r²SCAN+rVV10 gives Ra5Se4S (Immm) a mean Bader basin volume V_Bader of Ra of 33.2 Å^3, a mean Bader basin volume V_Bader of Se of 44.9 Å^3 and a mean Bader basin volume V_Bader of S of 40.7 Å^3.
DFT-r2SCAN predicts that Tm5Ir3 (P63/mcm) has a mean Bader basin volume V_Bader of Tm of 16.5 Å^3 and a mean Bader basin volume V_Bader of Ir of 31.1 Å^3.
r²SCAN+rVV10 gives K4Ag3Cl10 (I4/mmm) a mean Bader basin volume V_Bader of K of 22.6 Å^3, a mean Bader basin volume V_Bader of Ag of 15.2 Å^3 and a mean Bader basin volume V_Bader of Cl of 30.5 Å^3.
r²SCAN+rVV10 predicts that Na3Sr2EuBiP2 (Amm2) has a mean Bader basin volume V_Bader of Na of 9.6 Å^3, a mean Bader basin volume V_Bader of Sr of 21.9 Å^3, a mean Bader basin volume V_Bader of Eu of 24.4 Å^3, a mean Bader basin volume V_Bader of Bi of 58.3 Å^3 and a mean Bader basin volume V_Bader of P of 43.6 Å^3.
DFT-r2SCAN gives BaZnSi (P-6m2) a mean Bader basin volume V_Bader of Ba of 28.5 Å^3, a mean Bader basin volume V_Bader of Zn of 21.3 Å^3 and a mean Bader basin volume V_Bader of Si of 30.4 Å^3.
r²SCAN+rVV10 gives Sr2MnAs2 (Cmc21) a mean Bader basin volume V_Bader of Sr of 20.5 Å^3, a mean Bader basin volume V_Bader of Mn of 16.6 Å^3 and a mean Bader basin volume V_Bader of As of 40.0 Å^3.
DFT-r2SCAN gives La8Ag2C (C2/m) a mean Bader basin volume V_Bader of La of 32.6 Å^3, a mean Bader basin volume V_Bader of Ag of 35.1 Å^3 and a mean Bader basin volume V_Bader of C of 18.9 Å^3.
DFT-r2SCAN predicts that YPt3Al5 (Pnma) has a mean Bader basin volume V_Bader of Y of 15.7 Å^3, a mean Bader basin volume V_Bader of Pt of 34.5 Å^3 and a mean Bader basin volume V_Bader of Al of 6.8 Å^3.
DFT-r2SCAN gives Ac2AgAu3 (Pmm2) a mean Bader basin volume V_Bader of Ac of 25.7 Å^3, a mean Bader basin volume V_Bader of Ag of 24.5 Å^3 and a mean Bader basin volume V_Bader of Au of 27.8 Å^3.
r²SCAN+rVV10 predicts that Ba3LuSb3 (C2/c) has a mean Bader basin volume V_Bader of Ba of 30.8 Å^3, a mean Bader basin volume V_Bader of Lu of 18.6 Å^3 and a mean Bader basin volume V_Bader of Sb of 51.4 Å^3.
r²SCAN+U gives Fe4OF7 (Cmc21) a mean Bader basin volume V_Bader of Fe of 9.3 Å^3, a mean Bader basin volume V_Bader of O of 14.2 Å^3 and a mean Bader basin volume V_Bader of F of 13.3 Å^3.
DFT-r2SCAN predicts that CeSc3Ru3 (R3m) has a mean Bader basin volume V_Bader of Ce of 20.0 Å^3, a mean Bader basin volume V_Bader of Sc of 11.8 Å^3 and a mean Bader basin volume V_Bader of Ru of 25.9 Å^3.
r²SCAN+rVV10 predicts that BiIn2S4 (Imma) has a mean Bader basin volume V_Bader of Bi of 22.0 Å^3, a mean Bader basin volume V_Bader of In of 19.8 Å^3 and a mean Bader basin volume V_Bader of S of 29.4 Å^3.
DFT-r2SCAN gives YBi2TaO7 (Imma) a mean Bader basin volume V_Bader of Y of 12.8 Å^3, a mean Bader basin volume V_Bader of Bi of 18.0 Å^3, a mean Bader basin volume V_Bader of Ta of 8.8 Å^3 and a mean Bader basin volume V_Bader of O of 14.3 Å^3.
DFT-r2SCAN gives Rb2Cd3ScF12 (R-3m) a mean Bader basin volume V_Bader of Rb of 32.3 Å^3, a mean Bader basin volume V_Bader of Cd of 13.7 Å^3, a mean Bader basin volume V_Bader of Sc of 8.0 Å^3 and a mean Bader basin volume V_Bader of F of 17.3 Å^3.
DFT-r2SCAN predicts that Tl2Mn2TiS6 (C2/m) has a mean Bader basin volume V_Bader of Tl of 29.2 Å^3, a mean Bader basin volume V_Bader of Mn of 10.0 Å^3, a mean Bader basin volume V_Bader of Ti of 8.9 Å^3 and a mean Bader basin volume V_Bader of S of 25.6 Å^3.
DFT-r2SCAN predicts that HfPd7Sb2 (I4/mmm) has a mean Bader basin volume V_Bader of Hf of 12.4 Å^3, a mean Bader basin volume V_Bader of Pd of 18.1 Å^3 and a mean Bader basin volume V_Bader of Sb of 19.9 Å^3.
r²SCAN+U gives CuNiF5 (Immm) a mean Bader basin volume V_Bader of Cu of 6.7 Å^3, a mean Bader basin volume V_Bader of Ni of 9.6 Å^3 and a mean Bader basin volume V_Bader of F of 13.5 Å^3.
r²SCAN+rVV10 predicts that CuInSb2Se5 (Cmc21) has a mean Bader basin volume V_Bader of Cu of 14.2 Å^3, a mean Bader basin volume V_Bader of In of 18.0 Å^3, a mean Bader basin volume V_Bader of Sb of 24.3 Å^3 and a mean Bader basin volume V_Bader of Se of 28.6 Å^3.
DFT-r2SCAN predicts that Mo2NiRh9 (P-1) has a mean Bader basin volume V_Bader of Mo of 12.6 Å^3, a mean Bader basin volume V_Bader of Ni of 10.9 Å^3 and a mean Bader basin volume V_Bader of Rh of 14.3 Å^3.
DFT-r2SCAN predicts that LaAg4In2 (I4/mmm) has a mean Bader basin volume V_Bader of La of 23.0 Å^3, a mean Bader basin volume V_Bader of Ag of 21.3 Å^3 and a mean Bader basin volume V_Bader of In of 20.6 Å^3.
DFT-r2SCAN gives Ti6GeBi2 (P-62m) a mean Bader basin volume V_Bader of Ti of 13.4 Å^3, a mean Bader basin volume V_Bader of Ge of 24.3 Å^3 and a mean Bader basin volume V_Bader of Bi of 32.2 Å^3.
DFT-r2SCAN gives Y2PtIn8 (P4/mmm) a mean Bader basin volume V_Bader of Y of 17.2 Å^3, a mean Bader basin volume V_Bader of Pt of 24.9 Å^3 and a mean Bader basin volume V_Bader of In of 25.3 Å^3.
r²SCAN+rVV10 predicts that BaRhPdBi2 (P21/m) has a mean Bader basin volume V_Bader of Ba of 26.2 Å^3, a mean Bader basin volume V_Bader of Rh of 23.3 Å^3, a mean Bader basin volume V_Bader of Pd of 22.4 Å^3 and a mean Bader basin volume V_Bader of Bi of 27.2 Å^3.